Calculated properties

| Crystal | Symmetry | Method | Cell volume V (12 atoms) [Å³] |
|---|---|---|---|
| Bi7Te5 | P-3m1, #164 | r²SCAN+D4 | 419.6 |